## film of Tl on β-Ga2O3 (010)
r2SCAN with HSE06 band edges results
remark: this method failed its lab check
electron barrier: 0.82 eV
hole barrier: 3.37 eV

## a-Ga2Ge2O7/GaN interface
r2SCAN with hybrid band edges results
remark: a learned potential made the glass; this method failed a lab check: barrier for electrons
electron barrier: 1.06 eV

## P6/mmm SrAg5 (0001)/P3_121 AlAsO4 (0001) interface
r2SCAN+rVV10 with HSE06 band edges results
remark: this method failed a lab check: a barrier's change between two metals on one substrate
electron barrier: 0.645 eV
hole barrier: 5.59 eV

## film of CuAl on H-terminated diamond (110)
r2SCAN with HSE06 band edges results
remark: this method failed its lab check
electron barrier: 4.92 eV
hole barrier: 0.38 eV

## PdTe2/WSSe monolayer (Se side down) contact
r2SCAN+rVV10 with HSE06 band edges results
remark: this method failed a lab check: a barrier's change between two contacts, against spectra
electron barrier: 1.365 eV
hole barrier: 0.565 eV

## VS2/WSSe monolayer (S side down) contact
r2SCAN+rVV10 with HSE06 band edges results
remark: this method failed a lab check: a barrier's change between two contacts, against spectra
electron barrier: 1.42 eV
hole barrier: 0.507 eV

## Cu on AlGaSb2(110)
r2SCAN with HSE06 band edges results
remark: this method failed a lab check: a barrier's change between two contacts on one III–V crystal; this method failed a lab check: a barrier's change between two nitrides or other such compounds on Si or Ge
electron barrier: 0.409 eV
hole barrier: 0.439 eV

## Sc (0001)/PtSe2 monolayer contact
r2SCAN+rVV10 with HSE06 band edges results
remark: the sheet didn't stay whole; this method failed a lab check: a barrier's change between two contacts, against spectra
electron barrier: 1.46 eV
hole barrier: 0.284 eV

## Pm-3n V3Sn (110)/F-43m CdS (110) interface
r2SCAN+rVV10 with HSE06 band edges results
remark: this method failed a lab check: a barrier's change between two metals on one substrate
electron barrier: 0.444 eV
hole barrier: 1.67 eV

## I4/mmm MoSi2(101) on P3121 Te(10-10)
r2SCAN+rVV10 with HSE06 band edges results
remark: this method failed a lab check: a barrier's change between two metals on one substrate
electron barrier: 0.20 eV
hole barrier: 0.22 eV

## I4/mmm MoSi2(001) on Fm-3m Cs2PbCl6(100)
r2SCAN+rVV10 with HSE06 band edges results
remark: this method failed a lab check: a barrier's change between two metals on one substrate
electron barrier: 0.460 eV
hole barrier: 1.96 eV

## Fm-3m TiN (100)/Pm-3m KZnF3 (100) interface, coincidence cell 2
r2SCAN+rVV10 with HSE06 band edges results
remark: this method failed a lab check: a barrier's change between two metals on one substrate
electron barrier: 1.13 eV
hole barrier: 5.24 eV

## Fm-3m Pt (111)/P-3m1 Hf2N2S (0001) interface
r2SCAN+rVV10 with HSE06 band edges results
remark: this method failed a lab check: a barrier's change between two metals on one substrate
electron barrier: 0.412 eV
hole barrier: 1.34 eV

## Pnma Co2Si(001) on Pnma Ca2Si(001)
r2SCAN+rVV10 with HSE06 band edges results
remark: this method failed a lab check: a barrier's change between two metals on one substrate
electron barrier: 0.61 eV
hole barrier: 0.06 eV

## Pt(001) on BaWO4(001) (scheelite structure)
r2SCAN+rVV10 with HSE06 band edges results
electron barrier: 2.67 eV

## film of Bi on α-Ga2O3 (0001)
r2SCAN with HSE06 band edges results
remark: this method failed its lab check
electron barrier: 2.66 eV
hole barrier: 1.96 eV

## LuSi on Si(001), with segregated As
r2SCAN with HSE06 band edges results
remark: this method failed its lab check
electron barrier: 0.23 eV
hole barrier: 0.89 eV

## Fm-3m Pb(100) on Pnma SrH2(100)
r2SCAN+rVV10 with HSE06 band edges results
remark: this method failed a lab check: a barrier's change between two metals on one substrate
electron barrier: 1.80 eV
hole barrier: 2.41 eV

## Fm-3m LaS(100) on R-3m KErTe2(10-14)
r2SCAN+rVV10 with HSE06 band edges results
remark: this method failed a lab check: a barrier's change between two metals on one substrate; 4f levels left out
electron barrier: 0.14 eV
hole barrier: 1.50 eV

## film of Ru on Ga2AsSb (110)
r2SCAN with HSE06 band edges results
remark: this method failed a lab check: a barrier's change between two contacts on one III–V crystal; this method failed a lab check: a barrier's change between two nitrides or other such compounds on Si or Ge
electron barrier: -0.0449 eV
hole barrier: 0.457 eV

## Fddd TiGe2 (001)/P6_3/mmc Zr2N2S (0001) interface
r2SCAN+rVV10 with HSE06 band edges results
remark: this method failed a lab check: a barrier's change between two metals on one substrate
electron barrier: -0.05 eV
hole barrier: 1.48 eV

## a-Y0.8Al0.2O1.5/GaN interface
r2SCAN with hybrid band edges results
remark: a learned potential made the glass; this method failed a lab check: barrier for electrons
electron barrier: 1.85 eV

## I4/mcm Cr5B3 (101)/I-42d ZnSiAs2 (100) interface, coincidence cell 2
r2SCAN+rVV10 with HSE06 band edges results
remark: this method failed a lab check: a barrier's change between two metals on one substrate
electron barrier: 1.21 eV
hole barrier: 0.484 eV

## Fm-3m LaSe (100)/Fm-3m LaP (100) interface
r2SCAN+rVV10 with HSE06 band edges results
remark: this method failed a lab check: a barrier's change between two metals on one substrate
electron barrier: -0.396 eV
hole barrier: 0.470 eV